First-principles data

amorphous Ge₄₃Se₄₀S₁₇ by r²SCAN+rVV10 (remark: a learned potential made the glass) => density ρ 4.22 g/cm3
Co₈₉B₁₁ glass by DFT (r2SCAN) (remark: a learned potential made the glass; some cells are partly ordered) => density ρ 8.65 g/cm3
Rh₄MnSr₂Sb₃ in P-4m2, No. 115 by DFT (r2SCAN) => density ρ 7.88 g/cm3
Cu₂BaSiTe₄ in I-42m, No. 121 by r²SCAN+rVV10 => density ρ 5.68 g/cm3, cohesive energy of the solid 3.69 eV per atom
amorphous Ge27In15Te58 by r²SCAN+rVV10 (remark: a learned potential made the glass) => density ρ 5.60 g/cm3
Li6LaSb3 in R-3m by DFT (r2SCAN) => density ρ 4.32 g/cm3, formation energy with respect to competing phases 4 meV/atom, cohesive energy of the solid 3.02 eV per atom
amorphous Al₂O₃-Ta₂O₅ (molar ratio 50:50) by r²SCAN+rVV10 (remark: a learned potential made the glass) => density ρ 5.92 g/cm3
GaNaP in C2/m, No. 12 by DFT (r2SCAN) => density ρ 3.22 g/cm3, formation energy with respect to competing phases -15 meV/atom, cohesive energy of the solid 2.94 eV per atom
WTeSe in P-3m1 by r²SCAN+D4 => density ρ 9.29 g/cm3
Fe₄BiLa₃O₁₂ in R3, No. 146 by r²SCAN+U => density ρ 7.09 g/cm3
TiEuPrO₄ in P4/nmm, No. 129 by r²SCAN+U => density ρ 5.26 g/cm3, formation energy with respect to competing phases 238 meV/atom, N(E_F) 0.82 per eV per atom
NiRhTeO6 in P42nm by DFT (r2SCAN) => density ρ 6.69 g/cm3, formation energy with respect to competing phases 6 meV/atom, cohesive energy of the solid 4.33 eV per atom
Ru₂Cu₂O₅ in Pna2₁, No. 33 by DFT (r2SCAN) => density ρ 7.22 g/cm3, formation energy with respect to competing phases 171 meV/atom, cohesive energy of the solid 4.64 eV per atom, N(E_F) 0.11 per eV per atom
BaPdRuGe2 in I-4m2 by DFT (PBEsol) => density ρ 7.845 g/cm3, mean nearest-neighbour distance 2.642 Å, length of lattice vector a 4.178 Å, mean distance between the barium site and the 16 closest atoms 3.517 Å
monoclinic barium iridate in C2/m, No. 12 by DFT (r2SCAN) => density ρ 8.93 g/cm3, formation energy with respect to competing phases 11 meV/atom, cohesive energy of the solid 5.33 eV per atom, N(E_F) 0.31 per eV per atom [expt.: BaIrO3 (5H, C2/m): density = 9.08 g/cm³ (crystallographic density)]
Ta₁₅K₂O₃₂ in P-1, No. 2 by DFT (r2SCAN) => density ρ 8.73 g/cm3, formation energy with respect to competing phases -5 meV/atom, cohesive energy of the solid 7.25 eV per atom